Computed values

formula	symmetry	system	functional	remark	result
titanium palladium arsenide (Ti2Pd8As)	Immm	-	DFT-r2SCAN	-	occupation n_3d per Ti atom 2.6; barycentre of the filled part of the Ti 3d band referenced to the Fermi energy -2.60 eV; occupation n_4d per Pd atom 9.2; barycentre of the filled part of the Pd 4d band referenced to the Fermi energy -3.45 eV; occupation n_4s per As atom 1.5; barycentre of the filled part of the As 4s band referenced to the Fermi energy -12.62 eV
DyAsTe	Pnma	-	r2SCAN shifted to the HSE06 gap	4f levels left out	calculated energy difference ΔE (absorption onset minus band gap) 0.07 eV; direct absorption coefficient at 589 nm 31 per μm; ideal PCE at 0.5 μm absorber thickness (direct transitions only) 15.2 %
MgCN2(01-12)/MoSe2(0001) interface	-	-	r2SCAN+rVV10	-	work of separation 0.337 J/m²; shortest nearest-neighbor distance across the interface 3.25 Å; interfacial dipole energy -0.0170 eV
monoclinic Ba2BiSbO6	-	vacant oxygen site (Va_O), atomic position 4i: 0.27, 0, 0.21	DD-RSH-CAM	further charges may be stable	E(2+/0) - E_VBM 1.99 eV; E_CBM - E(2+/0) 1.50 eV
intermetallic TaNiCo4	F-43m	-	DFT (LDA)	-	near-Fermi-level density of states (DOS, window half-width ≈ 0.2 eV) 1.834 states/eV per atom; degree of spin polarisation around EF -64.83 %; highest spin moment of any atom 0.904 μ_B
ordered In0.5Al1.5NSb	R3m	-	DFT-PBEsol	-	near-Fermi-level density of states (DOS, window half-width ≈ 0.2 eV) 0.323 states/eV per atom; elastic stiffness constant C11 45.07 GPa; elastic stiffness constant C12 38.35 GPa; elastic stiffness constant C13 78.56 GPa; elastic stiffness constant C33 126.6 GPa; elastic stiffness constant C44 1.68 GPa
intermetallic MnNi4	I4/m	-	DFT-r2SCAN	-	optical reflectivity R at 450 nm 60 %; optical reflectivity R at 550 nm 63 %; optical reflectivity R at 633 nm 66 %; optical reflectivity R at 650 nm 66 %
monoclinic zirconium(IV) oxide	-	calcium-hydrogen pair (Ca_Zr–H_i)	PBE0	the host may rearrange around Ca_Zr–H_i(+1); the host may rearrange around Ca_Zr(0)	binding energy of the complex for (Ca_Zr–H_i)^{1+} from Ca_Zr^{0} + H_i^{1+} (positive if bound) 0.44 eV
barium strontium bismuth oxide (BaSr3Bi2O)	I4mm	-	r2SCAN+rVV10 shifted to the HSE06 gap	-	RI at 589 nm (polarization ⊥ c) 3.50; refractive index along the c axis at 589 nm 3.46
weberite-type La3TaO7	-	neutral vacant oxygen site (Va_O), Wyckoff site 16h, x = 0.12, y = 0.32, z = 0.53, oxygen-rich growth	DFT-r2SCAN	-	unrelaxed defect formation energy 6.90 eV; net magnetic moment change Δμ 0.0 μ_B
calcium zinc manganese fluoride (CaZnMnF6)	P-31c	-	r2SCAN+U	-	bulk modulus B 86 GPa
HfMoN	P4/nmm	-	DFT-r2SCAN	-	mean atomic volume 13.1 Å3/atom
Sc4Hf3O12	P-1	-	DFT-r2SCAN	without LO-TO splitting	highest optical phonon frequency at Γ 763 1/cm
zirconium tin fluoride (ZrSnF6)	P2/c	tin-on-zirconium antisite (Sn_Zr)	r2SCAN+rVV10 with HSE06 band edges	further charges may be stable	zero-phonon line energy E_ZPL for capture of an electron by the defect with charge -1 2.67 eV; lattice relaxation energy for electron capture by the -1 charge state 1.73 eV; mean phonon energy Eph for capture of an electron by the -1 charge state 48 meV; lower limit of the Huang-Rhys parameter for electron capture at q = -1 35.8; classical activation energy for non-radiative electron capture by a centre of charge -1 0.13 eV; vertical emission energy for radiative electron capture by the -1 state 0.94 eV
YBiIrO6	P-31c	-	DFT-r2SCAN	-	occupation n_5d per Ir atom 6.1; centre of gravity of the occupied Ir 5d states with respect to the top of the valence band -5.17 eV; occupation n_2p per O atom 4.9; centre of gravity of the occupied O 2p states with respect to the top of the valence band -3.24 eV
ordered Rb1.5Na0.5ThS3	C2/m	temp. 300 K	r2SCAN+rVV10	-	intragranular κ_lat along the a axis (grain size 100 nm) 1.3 W/m·K; intragrain lattice thermal conductivity along b for a grain size of 100 nm 1.2 W/m·K; κL ∥ c (within one 100 nm grain) 1.2 W/m·K